formula, symmetry, theory, remark, formation energy per atom [eV atom⁻¹], experiment
SrCrO4, P21/c, r²SCAN+D3, -, -2.6, formation enthalpy -1435 kJ/mol (monoclinic)
SrCaCuO2Cl2, I4mm, r²SCAN+U, -, -2.4, -
Hg5SeTe4, I-4, SCAN, doubtful: it includes the strain energy of another functional's geometry, -0.2, -
Ti2VSiP5, P21/m, r²SCAN+rVV10, -, -0.8, -
theta-iron carbide, -, DFT-PBEsol, -, 0.0, "formation enthalpy 21 kJ/mol, or 0.0544 eV/atom (cementite)"
MnFe3Ga2, C2/c, DFT-r2SCAN, -, -0.1, -
Nd2PbO, P4/nmm, DFT-HSE06, -, -1.9, -
Ag3VO4, C2/c, revTPSS, -, -1.0, -
SrGeS3, Pm-3m, DFT-PBEsol, -, -0.8, -
TaB2F8, C2/m, DFT (LDA), doubtful: it includes the strain energy of another functional's geometry, -2.5, -
Na2In2GeS6, Cc, r²SCAN+D4, -, -0.9, -
CsAlSnO4, P21, DFT-r2SCAN, -, -2.3, -